Computed values

[GGA-PBEsol] FeNi4Ru (space group Pmmm, orthorhombic) (remark: doubtful): magnetocrystalline anisotropy (positive for an easy axis) = 0.043 meV/atom, magnetocrystalline anisotropy per volume (positive for an easy axis) = 0.620 MJ/m³